formula; symmetry; method; avg. Bader vol. (Rb) [Å³]; avg. Bader vol. (Y) [Å³]; avg. Bader vol. (Ge) [Å³]; avg. Bader vol. (S) [Å³]
RbYGeS4; P21/m; r2SCAN+rVV10; 28.0; 14.9; 11.9; 31.3